Computed values

TaNbS4 (P-6m2); r2SCAN+rVV10; conventional cell volume: 117.2 Å³; number of formula units Z: 1; volume per atom: 19.54 Å³
RbHfAsS (R3m); r2SCAN meta-GGA; unit cell volume (hexagonal axes): 307.9 Å³; number of formula units Z: 3